DFT results

At the DFT (PBE) level, PdFe$_{5}$ in P$\bar{6}$m2 (remark: doubtful; another spin order may be lower) shows a net magnetic moment of 3.30 μB per formula unit.